DFT results

Calculations on Pb2STe in P3m1 with SCAN yield a cell volume of 125.6 Å³, a number of formula units Z of 1 and a volume per atom of 31.40 Å³.